Within r2SCAN, hexagonal Nd3MnAlS7 (No. 173) is found to have a highest phonon frequency of 492 cm-1, a highest longitudinal phonon frequency at gamma of 491 cm-1, a mean phonon frequency of 203 cm-1, a Debye temperature of the mean phonon frequency of 390 K, a widest phonon gap of 66 cm-1 and a zero point energy of 37.8 meV/atom.
B2 PdAl (No. 221) (+1.6% biaxial strain parallel to (001)) was studied in HSE06, where its density of states within about 0.2 eV of the Fermi level equals 0.261 states/eV per atom and its mean Fermi velocity equals 12.69 10⁵ m/s.